First-principles data

According to r²SCAN, Mg4Ag15Sn (P4/mmm) has an ε<sub>1</sub> at 633 nm of -17 and an absorptive part ε<sub>2</sub> of the complex permittivity for 633 nm light of 4.4.
At the r²SCAN level, AsCaO<sub>6</sub>Sb (P-31c) shows a Ca phonon band center of 205 1/cm, a Sb phonon band center of 243 1/cm, an As phonon band center of 314 1/cm and an O phonon band center of 490 1/cm.
According to r²SCAN + spin-orbit coupling, valence-band holes in OsSbTe (P2<sub>1</sub>/c) (remark: The undoped crystal's own electrons and holes change the coefficient by 10 μV/K or more up to 10¹⁹ per cm³ at 900 K, and the second set's often at heavier doping and lower temperature too. Those values hang on the gap, and on giving electrons and holes the same relaxation time. r2SCAN usually makes a gap too narrow. HSE06 gives these bands a gap of 1.34 eV) has a max. power factor/τ (T = 300 K) of 17 ×10¹⁰ W/(m K² s), a max. power factor/τ (T = 600 K) of 33 ×10¹⁰ W/(m K² s) and a max. power factor/τ (T = 900 K) of 39 ×10¹⁰ W/(m K² s).
According to r²SCAN, CdAlAsSe (R3m) has an ordinary index of refraction n<sub>o</sub> (E ⊥ c) of 2.699 and a refractive index for light polarized along the c axis of 2.774.
At the r²SCAN level, LiBeN2H5F4 (Pna21) shows a hydrostatic pressure coefficient of the energy gap of 15.4 meV/GPa, a calculated dE_g/d ln V of -0.56 eV, a calculated volume deformation potential of the minimum direct band gap of -0.56 eV and a K of 36.5 GPa.
According to r²SCAN, SrMnFeC2 (I-4m2) (remark: metallic, and in good metals electrons carry most of the heat) has a B/G of 1.57, a longitudinal sound velocity v<sub>L</sub> of 5.60 km s⁻¹, a v<sub>t</sub> of 3.28 km s⁻¹, a mean sound speed of 3.64 km s⁻¹, a θ<sub>D</sub> of 455 K and an amorphous limit of the lattice thermal conductivity of 1.2 W/m·K.
At the r²SCAN+rVV10 level, Cl<sub>3</sub>NdY (C2/m) shows a non-4f contribution to the total magnetic moment of 0.00 μB per formula unit.
At the BEEF-vdW level, SSe<sub>2</sub>TeZr<sub>2</sub> (Pm) (+1.6% uniaxial strain along [001]) shows an electronic DOS in a window of about ±0.2 eV centered on the Fermi energy of 0.106 states/eV per atom, an energy relative to the unstrained structure of 1.855 meV atom⁻¹ and a uniaxial tensile stress (negative in compression) of 1.325 GPa.
At the r²SCAN+rVV10 level, Ba<sub>4</sub>P<sub>4</sub>Ta (P4<sub>2</sub>/nmc) shows a principal component of the electric field gradient at the barium site of 3.72 ×10²¹ V/m², a Ba-site field-gradient asymmetry parameter of 0.01, a Ba quadrupolar coupling constant C<sub>Q</sub> (absolute value) of 21.2 MHz, a Ba NQR frequency ν<sub>NQR</sub> (highest line) of 10.6 MHz, a principal component of the electric field gradient at the tantalum site of 3.22 ×10²¹ V/m² and a Ta-site field-gradient asymmetry parameter of 0.00.
According to SevenNet-l3i5 (machine-learned potential), La2Rh4CoNiB2 (I4/mmm) has a lowest ω<sub>opt</sub>(Γ) (< 0 if imaginary) of 32.28 1/cm.
At the r²SCAN level, Ce2Ni7P4 (Pmn21) shows a 11 component of the elastic stiffness tensor in Voigt notation of 250 GPa, a 12 component of the elastic stiffness tensor in Voigt notation of 103 GPa, a 13 component of the elastic stiffness tensor in Voigt notation of 106 GPa, a 22 component of the elastic stiffness tensor in Voigt notation of 240 GPa, a 23 component of the elastic stiffness tensor in Voigt notation of 101 GPa and a 33 component of the elastic stiffness tensor in Voigt notation of 241 GPa.
At the r²SCAN level, MgPt<sub>2</sub>Y<sub>2</sub> (P4/mbm) shows an Im ε<sub>inter</sub> at ħω = 0.5 eV of 73, an Im ε<sub>inter</sub> at ħω = 0.75 eV of 46, an Im ε<sub>inter</sub> at ħω = 1 eV of 37, an Im ε<sub>inter</sub> at ħω = 1.25 eV of 31, an Im ε<sub>inter</sub> at ħω = 1.5 eV of 22 and an Im ε<sub>inter</sub> at ħω = 2 eV of 12.
At the HSE06 + spin-orbit coupling level, electrons in the conduction band of BeCu<sub>2</sub>Se<sub>4</sub>Si (I-42m) shows a thermopower at 900 K for a doping level of 1e+18 cm⁻³ of -613 μV K⁻¹, a thermopower at 900 K for a doping level of 1e+19 cm⁻³ of -416 μV K⁻¹, a thermopower at 900 K for a doping level of 1e+20 cm⁻³ of -231 μV K⁻¹ and a thermopower at 900 K for a doping level of 1e+21 cm⁻³ of -115 μV K⁻¹.
At the PET-OMAD-S (machine-learned potential) level, As<sub>4</sub>Mg<sub>5</sub>Sr (P-3m1) shows a bulk modulus B of 51 GPa.
According to r²SCAN, Rh<sub>5</sub>Sc<sub>2</sub>Si<sub>2</sub>Zn (P4/mbm) has an unscreened Drude plasma frequency ħω_p of 2.70 eV, a minimum Drude plasma frequency over polarization directions of 1.43 eV, a position of the lowest plasmon resonance of 18.98 eV, a plasmonic FOM (−Re ε/Im ε) at 633 nm of 0.15, a solar energy absorption of an opaque layer of 43 % and a luminous transmittance of a 10 nm thick film of 27 %.
According to r²SCAN, AuCa<sub>2</sub>Si<sub>2</sub> (C2/m) has an ω<sub>p</sub> of 3.09 eV, a root mean square (RMS) electron velocity on the Fermi surface of 5.02 ×10⁵ m/s, a product of electrical resistivity ρ and carrier mean free path λ of 27.7 ×10⁻¹⁶ Ω m², a ħω_p,min of 1.84 eV, a largest principal value of ω<sub>p</sub> of 3.98 eV and a ρλ product along the best axis of 19.0 ×10⁻¹⁶ Ω m².